First-principles data

* V3Rh contact on GaN(000-1): r2SCAN with HSE06 band edges (remark: this method failed its lab check) barrier height Φ_Bn 1.06 eV, barrier height Φ_Bp 2.09 eV
* monoclinic CrP2O7 [P21/c, No. 14]: r2SCAN+U formation energy per atom -2.3 eV/atom
* monoclinic Ag2CdGeTe2Se2 [C2, No. 5], point defect Sr_Ag: r2SCAN+rVV10 with HSE06 band edges (0/+1) CTL above the VBM 0.79 eV, (0/+1) CTL below the CBM 0.01 eV
* HgNpO2(TeO3)2 [C2/m]: r2SCAN+rVV10 shifted to the HSE06 gap principal refractive index at 589 nm (axis close to the bc-plane normal) 2.02, refractive index at 589 nm for light polarized along b 2.03, principal index of refraction at λ = 589 nm with vibration direction 7° from c 2.12
* rhombohedral Ba2PtCuZn6 [R-3m, No. 166]: r2SCAN N_5d(E_F) of Ba in states/(eV·Ba atom) 1.17, N_5d(E_F) of Pt in states/(eV·Pt atom) 0.22, N_3d(E_F) of Cu in states/(eV·Cu atom) 0.074, N_3d(E_F) of Zn in states/(eV·Zn atom) 0.009
* tetragonal TaV4Mo5 [P4/mmm, No. 123]: r2SCAN (remark: metallic, and in good metals electrons carry most of the heat) K/μ 3.73, P-wave velocity V_P 5.76 km/s, transverse speed of sound 2.56 km/s, v_m 2.89 km/s, θ_Debye 350 K, minimum lattice thermal conductivity 1.0 W m-1 K-1
* tetragonal Y4ZrIn5 [P4/mmm, No. 123]: r2SCAN atomic volume 25 Å^3/atom
* trigonal KInBr3 [P-3, No. 147], point defect Te_Br, Wyckoff position 6g (0.09, 0.39, 0.12): r2SCAN+rVV10 with HSE06 band edges ZPL energy for electron capture by the 0 charge state 1.32 eV, relaxation energy E_rel (electron capture, initial charge 0) 0.65 eV, mean phonon energy of the q → q − 1 electron-capture transition with q = 0 15 meV, lower limit of the Huang-Rhys parameter for electron capture at q = 0 43.5, classical electron capture barrier ΔE_b (initial charge 0) 0.17 eV, PL peak position for radiative electron capture by the 0 charge state 0.67 eV